Simulation summary

We ran B3LYP on columbite Nb2NiO6 and found that its m_spin(Ni) is 1.70 μB.
We ran r2SCAN0 on Heusler Ni2MnSn [Fm-3m] and found that its m_spin(Ni) is 0.42 μB and its m_spin(Mn) is 4.23 μB.